Computed values

With r²SCAN+U, we obtain for the (001) face of FeO₈P₂Sn in No. 11 (O-terminated, with P beneath) a theoretical gap at face of 1.69 eV.
Calculations on the (100) face of AsGa₄Sb₃ in No. 215 (terminated by half a layer of Sb, with 2 Ga beneath) with r²SCAN+rVV10 yield a theoretical gap at face of 0.12 eV.